DFT results

When KIrS2 [P63/mmc] is calculated with r2SCAN+rVV10, the total spin moment per formula unit is 0.00 μB.

We ran r2SCAN+rVV10 on K3ScU2Se6 [C2/m] and found that its magnetic moment is 6.0 μB/formula unit.

When Mg3CoNiAl [F-43m, cubic] is calculated with r2SCAN, the magnetic moment per formula unit is 0.00 μB.

When GdAg3 [Pmmn, orthorhombic] is calculated with r2SCAN, the net moment is 0.00 μB/formula unit.